trigonal Ti₃VIn₂N₂ (space group No. 156); DFT-r2SCAN; average Bader volume of Ti: 10.3 Å³; average Bader volume of V: 10.7 Å³; average Bader volume of In: 23.9 Å³; average Bader volume of N: 11.5 Å³
monoclinic Ca₂NiVO₆ (space group No. 11); r2SCAN+U; average Bader volume of Ca: 11.0 Å³; average Bader volume of Ni: 7.5 Å³; average Bader volume of V: 6.1 Å³; average Bader volume of O: 11.7 Å³
orthorhombic GaPaV₂O₈ (space group No. 65); DFT-r2SCAN; average Bader volume of Ga: 7.0 Å³; average Bader volume of Pa: 15.1 Å³; average Bader volume of V: 7.2 Å³; average Bader volume of O: 12.2 Å³
SrCa2BN3 (space group P4/mmm); DFT-r2SCAN; average Bader volume of Sr: 16.7 Å³; average Bader volume of Ca: 14.0 Å³; average Bader volume of B: 3.9 Å³; average Bader volume of N: 20.7 Å³
tetragonal ScRh₄In₃ (space group No. 139); DFT-r2SCAN; average Bader volume of Sc: 9.9 Å³; average Bader volume of Rh: 18.9 Å³; average Bader volume of In: 15.3 Å³
tetragonal BaCa₂Pt₂ (space group No. 139); DFT-r2SCAN; average Bader volume of Ba: 29.7 Å³; average Bader volume of Ca: 15.2 Å³; average Bader volume of Pt: 39.7 Å³
tetragonal MgNb₂Ni₉ (space group No. 123); DFT-r2SCAN; average Bader volume of Mg: 4.9 Å³; average Bader volume of Nb: 12.1 Å³; average Bader volume of Ni: 12.7 Å³
orthorhombic SrPtAu (space group No. 74); DFT-r2SCAN; average Bader volume of Sr: 17.6 Å³; average Bader volume of Pt: 23.3 Å³; average Bader volume of Au: 22.5 Å³